[r²SCAN + spin-orbit coupling] CaIn2 (P63/mmc), electrons (remark: The undoped crystal's own electrons and holes change the coefficient by 10 μV/K or more up to 10²¹ per cm³ at 300 K, up to 10²¹ at 600 K and up to 10²¹ at 900 K, and the second set's often at heavier doping and lower temperature too. Those values hang on the overlap, and on giving electrons and holes the same relaxation time. r2SCAN can close a real gap. HSE06 gives these bands no gap): Seebeck coefficient at 600 K (doping 1e+18 per cm³) = -28 μV/K, Seebeck coefficient at 600 K (doping 1e+19 per cm³) = -28 μV/K, Seebeck coefficient at 600 K (doping 1e+20 per cm³) = -31 μV/K, Seebeck coefficient at 600 K (doping 1e+21 per cm³) = -40 μV/K
[HSE06] thallium terbium selenide TlTbSe₂ (R-3m, rhombohedral), conduction electrons: Seebeck coefficient at 600 K (doping 1e+18 per cm³) = -711 μV/K, Seebeck coefficient at 600 K (doping 1e+19 per cm³) = -512 μV/K, Seebeck coefficient at 600 K (doping 1e+20 per cm³) = -316 μV/K, Seebeck coefficient at 600 K (doping 1e+21 per cm³) = -136 μV/K
[HSE06 + spin-orbit coupling] ordered Hf₀.₅Zr₀.₅O₂ (P2₁/c, monoclinic), positive charge carriers (holes): Seebeck coefficient at 600 K (doping 1e+18 per cm³) = 664 μV/K, Seebeck coefficient at 600 K (doping 1e+19 per cm³) = 466 μV/K, Seebeck coefficient at 600 K (doping 1e+20 per cm³) = 271 μV/K, Seebeck coefficient at 600 K (doping 1e+21 per cm³) = 104 μV/K
[HSE06 + spin-orbit coupling] magnesium zinc fluoride MgZn₂F₆ (P-31m, trigonal), positive charge carriers (holes): Seebeck coefficient at 600 K (doping 1e+18 per cm³) = 812 μV/K, Seebeck coefficient at 600 K (doping 1e+19 per cm³) = 614 μV/K, Seebeck coefficient at 600 K (doping 1e+20 per cm³) = 417 μV/K, Seebeck coefficient at 600 K (doping 1e+21 per cm³) = 230 μV/K
[HSE06 + spin-orbit coupling] TiSi₂O₆ (C2/c, monoclinic), conduction electrons (remark: The electrons are so heavy that they may hop rather than move in bands, which the calculation assumes): Seebeck coefficient at 600 K (doping 1e+18 per cm³) = -826 μV/K, Seebeck coefficient at 600 K (doping 1e+19 per cm³) = -628 μV/K, Seebeck coefficient at 600 K (doping 1e+20 per cm³) = -429 μV/K, Seebeck coefficient at 600 K (doping 1e+21 per cm³) = -230 μV/K
[r²SCAN + spin-orbit coupling] AgAlSnTe4 (I-4), electrons (remark: The undoped crystal's own electrons and holes change the coefficient by 10 μV/K or more up to 10¹⁹ per cm³ at 900 K, and the second set's often at heavier doping and lower temperature too. Those values hang on the gap, and on giving electrons and holes the same relaxation time. r2SCAN usually makes a gap too narrow. HSE06 gives these bands a gap of 0.96 eV): Seebeck coefficient at 600 K (doping 1e+18 per cm³) = -467 μV/K, Seebeck coefficient at 600 K (doping 1e+19 per cm³) = -280 μV/K, Seebeck coefficient at 600 K (doping 1e+20 per cm³) = -120 μV/K, Seebeck coefficient at 600 K (doping 1e+21 per cm³) = -70 μV/K
[r²SCAN + spin-orbit coupling] Ba₃Ir(CN)₃ (P6₃/m, hexagonal), conduction electrons (remark: The undoped crystal's own electrons and holes change the coefficient by 10 μV/K or more up to 10¹⁸ per cm³ at 600 K and up to 10¹⁹ at 900 K, and the second set's often at heavier doping and lower temperature too. Those values hang on the gap, and on giving electrons and holes the same relaxation time. r2SCAN usually makes a gap too narrow. HSE06 gives these bands a gap of 1.15 eV): Seebeck coefficient at 600 K (doping 1e+18 per cm³) = -518 μV/K, Seebeck coefficient at 600 K (doping 1e+19 per cm³) = -345 μV/K, Seebeck coefficient at 600 K (doping 1e+20 per cm³) = -163 μV/K
[HSE06 + spin-orbit coupling] lithium ytterbium aluminum fluoride LiYbAlF₆ (P-31c, trigonal), conduction electrons: Seebeck coefficient at 600 K (doping 1e+18 per cm³) = -506 μV/K, Seebeck coefficient at 600 K (doping 1e+19 per cm³) = -310 μV/K, Seebeck coefficient at 600 K (doping 1e+20 per cm³) = -135 μV/K
[r²SCAN + spin-orbit coupling] double perovskite NaLaMgTeO₆, conduction electrons: Seebeck coefficient at 600 K (doping 1e+18 per cm³) = -504 μV/K, Seebeck coefficient at 600 K (doping 1e+19 per cm³) = -308 μV/K, Seebeck coefficient at 600 K (doping 1e+20 per cm³) = -133 μV/K
[HSE06 + spin-orbit coupling] BaTeS₃ (Pnma, orthorhombic), conduction electrons: Seebeck coefficient at 600 K (doping 1e+18 per cm³) = -667 μV/K, Seebeck coefficient at 600 K (doping 1e+19 per cm³) = -469 μV/K, Seebeck coefficient at 600 K (doping 1e+20 per cm³) = -272 μV/K, Seebeck coefficient at 600 K (doping 1e+21 per cm³) = -94 μV/K
[HSE06 + spin-orbit coupling] LaO(NO3) (Pcca), electrons (remark: The electrons are so heavy that they may hop rather than move in bands, which the calculation assumes): Seebeck coefficient at 600 K (doping 1e+18 per cm³) = -817 μV/K, Seebeck coefficient at 600 K (doping 1e+19 per cm³) = -619 μV/K, Seebeck coefficient at 600 K (doping 1e+20 per cm³) = -420 μV/K, Seebeck coefficient at 600 K (doping 1e+21 per cm³) = -221 μV/K
[r²SCAN + spin-orbit coupling] La2Si2O7 (P1), holes (remark: The holes are so heavy that they may hop rather than move in bands, which the calculation assumes): Seebeck coefficient at 600 K (doping 1e+18 per cm³) = 772 μV/K, Seebeck coefficient at 600 K (doping 1e+19 per cm³) = 574 μV/K, Seebeck coefficient at 600 K (doping 1e+20 per cm³) = 375 μV/K, Seebeck coefficient at 600 K (doping 1e+21 per cm³) = 175 μV/K